Q: What does DFT-PBEsol give for AlB2-type YB<sub>2</sub> (at 8 GPa)?
A: The elastic constant C13 is 112.3 GPa, the elastic constant C33 is 396.9 GPa, the elastic constant C44 is 192.6 GPa, the Poisson's ratio (Hill average) is 0.161, the longitudinal speed of sound in a polycrystal is 9.015 km/s and the transverse speed of sound in a polycrystal is 5.732 km/s.

Q: What does DFT-PBEsol give for AlCuAgTa (P4mm, tetragonal)?
A: The elastic constant C13 is 125.4 GPa, the elastic constant C33 is 190.6 GPa, the elastic constant C44 is 105.4 GPa, the Drude plasma energy (mean over directions) is 4.816 eV, the Drude plasma energy (in the basal plane) is 5.208 eV and the Drude plasma energy (along c) is 3.915 eV.

Q: What does DFT-PBEsol give for w-BN?
A: The elastic constant C13 is 61.41 GPa, the elastic constant C33 is 1047 GPa, the elastic constant C44 is 332.9 GPa, the Poisson's ratio (Hill average) is 0.122, the Vickers hardness (empirical estimate) is 58.73 GPa and the longitudinal speed of sound in a polycrystal is 16.07 km/s.
Experimentally, it has a Knoop hardness of 3400 kgf/mm², or 33.34 GPa (wurtzite) and a longitudinal speed of sound of 16000 m/s (wurtzite, orientational average, inelastic X-ray scattering). Experimentally, BN (cubic, F-43m) has a Poisson's ratio of 0.15.

Task: estimate the DFT-PBEsol result for AlCuIrRu (P4mm, tetragonal).
Answer: elastic constant C13 211.7 GPa, elastic constant C33 242.4 GPa, elastic constant C44 183.1 GPa, Drude plasma energy (mean over directions) 4.333 eV, Drude plasma energy (in the basal plane) 4.806 eV and Drude plasma energy (along c) 3.182 eV

Task: estimate the DFT (LDA) result for NbC (P-6m2, hexagonal).
Answer: elastic constant C13 150.6 GPa, elastic constant C33 746.9 GPa, elastic constant C44 47.78 GPa, Poisson's ratio (Hill average) 0.337, longitudinal speed of sound in a polycrystal 7.545 km/s and transverse speed of sound in a polycrystal 3.742 km/s
When NbC (cubic, Fm-3m) is measured, the Poisson's ratio is 0.22 (293 K).

Task: estimate the DFT-PBEsol result for TaVC2 (P-3m1).
Answer: elastic constant C13 208.5 GPa, elastic constant C33 652.5 GPa, elastic constant C44 172.3 GPa, Drude plasma energy (mean over directions) 4.353 eV, Drude plasma energy (in the basal plane) 4.020 eV and Drude plasma energy (along c) 4.954 eV

Task: estimate the DFT-PBEsol result for PbNa (P4/mmm, tetragonal).
Answer: elastic constant C13 19.66 GPa, elastic constant C33 37.17 GPa, elastic constant C44 15.97 GPa, Poisson's ratio (Hill average) 0.267, longitudinal speed of sound in a polycrystal 2.612 km/s and transverse speed of sound in a polycrystal 1.472 km/s

Task: estimate the DFT-PBEsol result for Cu<sub>2</sub>AgIr (P3m1, trigonal).
Answer: elastic constant C13 115.5 GPa, elastic constant C33 293.3 GPa, elastic constant C44 44.36 GPa, Drude plasma energy (mean over directions) 6.813 eV, Drude plasma energy (in the basal plane) 7.335 eV and Drude plasma energy (along c) 5.626 eV

Task: estimate the DFT-PBEsol result for PtRhCu<sub>2</sub> (I4/mmm, tetragonal).
Answer: elastic constant C13 204.6 GPa, elastic constant C33 236.2 GPa, elastic constant C44 108.0 GPa, Drude plasma energy (mean over directions) 5.535 eV, Drude plasma energy (in the basal plane) 5.815 eV and Drude plasma energy (along c) 4.927 eV

Q: What does DFT-PBEsol give for MoWGeSi (P3m1, trigonal)?
A: The elastic constant C13 is 187.7 GPa, the elastic constant C33 is 390.5 GPa, the elastic constant C44 is 196.5 GPa, the Drude plasma energy (mean over directions) is 3.596 eV, the Drude plasma energy (in the basal plane) is 3.253 eV and the Drude plasma energy (along c) is 4.199 eV.

Task: estimate the DFT-PBEsol result for defect chalcopyrite CdGa2S4 (I-4) (at 6 GPa).
Answer: elastic constant C13 62.82 GPa, elastic constant C33 87.79 GPa, elastic constant C44 42.05 GPa, Poisson's ratio (Hill average) 0.331, longitudinal speed of sound in a polycrystal 4.744 km/s and transverse speed of sound in a polycrystal 2.385 km/s

Task: estimate the DFT-PBEsol result for alpha-MoB<sub>2</sub>.
Answer: elastic constant C13 235.8 GPa, elastic constant C33 427.5 GPa, elastic constant C44 164.3 GPa, Drude plasma energy (mean over directions) 8.375 eV, Drude plasma energy (in the basal plane) 8.004 eV and Drude plasma energy (along c) 9.072 eV

Task: estimate the DFT-PBEsol result for D022 Al<sub>3</sub>Ti (I4/mmm, tetragonal).
Answer: elastic constant C13 48.68 GPa, elastic constant C33 228.1 GPa, elastic constant C44 98.38 GPa, Poisson's ratio (Hill average) 0.175, longitudinal speed of sound in a polycrystal 8.267 km/s and transverse speed of sound in a polycrystal 5.187 km/s
In experiments on it, the C13 is 45.5 GPa (tetragonal, single crystal), the C33 is 217.5 GPa (tetragonal, single crystal), the C44 is 92 GPa (tetragonal, single crystal) and the Poisson's ratio is 0.18.

Task: estimate the DFT (r2SCAN) result for dhcp Au.
Answer: elastic constant C13 128.4 GPa, elastic constant C33 188.8 GPa, elastic constant C44 15.06 GPa, Poisson's ratio (Hill average) 0.436, longitudinal speed of sound in a polycrystal 3.111 km/s and transverse speed of sound in a polycrystal 1.048 km/s
Measurements on Au (fcc, Fm-3m) find a Poisson's ratio of 0.42 (as drawn). Measurements on Au (phase not stated) find a longitudinal speed of sound of 3.24 km/s (bulk (plate) velocity) and a transverse speed of sound of 1.2 km/s (hard drawn, isotropic).